Calculated properties

1. C₁₂H₁₃BrO₃ (space group P2₁, No. 4): r2SCAN+rVV10 rate of change of the band gap with pressure -67.9 meV/GPa, calculated volumetric deformation potential of the energy gap 0.92 eV, calculated volume deformation potential of the minimum direct band gap 0.93 eV, bulk modulus −V(∂P/∂V) 13.6 GPa